DFT results

## CaRhO6Br (P312, no. 149), at the lattice parameters of CaRhO6I
r²SCAN results
lowest optical-branch frequency at the BZ center (negative for an imaginary mode): 173.6 cm^-1